Within r²SCAN+rVV10, Ba4CsSi5 (No. 63) is found to have a cell volume V of 1426 Å³ and a number of atoms in the cell of 40.
BaCaMgSb2 (No. 36) was studied in r²SCAN+rVV10, where its cell volume V (20 atoms) equals 661.2 Å³ and its volume per atom equals 33.06 Å³.